formula	space group	method	result
ScOBr	Pmmn, orthorhombic	r2SCAN+rVV10	volume of the conventional unit cell (6 atoms) 120.8 Å³; volume per atom 20.14 Å³
GaCuSTe	R3m, rhombohedral	PBEsol+D3(BJ)	volume of the conventional unit cell (hexagonal axes, Z = 3) 262.9 Å³